DFT results

Ba2 Rh2 Si1 Sn1 (space group P4mm, no. 99) / r2SCAN+rVV10 / net magnetization: 0.1 μB per atom